Th2RuCl2 (R-3m) was studied in r²SCAN+rVV10, where its Fermi-level DOS including spin-orbit effects equals 0.21 per eV per atom.
Within r2SCAN meta-GGA, Ca2Pd3Sb2 (C2/m) is found to have a Fermi-level DOS including spin-orbit effects of 0.41 per eV per atom.
Within r2SCAN meta-GGA, Ba2SrAu3 (P-3m1) is found to have a Fermi-level DOS including spin-orbit effects of 0.72 per eV per atom.
Within r²SCAN+rVV10, PtV2Se6 (C2/m) is found to have a Fermi-level DOS including spin-orbit effects of 0.21 per eV per atom.
La2Ir3GaAl4 (P-4m2) was studied in r2SCAN meta-GGA, where its Fermi-level DOS including spin-orbit effects equals 0.66 per eV per atom.
Within r2SCAN meta-GGA, Li3LuSb2 (P-3m1) is found to have a Fermi-level DOS including spin-orbit effects of 0.013 per eV per atom.
Within r2SCAN meta-GGA, CaIrZnAl (Cmc2_1) is found to have a Fermi-level DOS including spin-orbit effects of 0.50 per eV per atom and a binding energy per atom relative to free atoms (SOC included) of 3.95 eV/atom.
HfTiMnIn (P4mm) was studied in r2SCAN meta-GGA, where its Fermi-level DOS including spin-orbit effects equals 0.57 per eV per atom.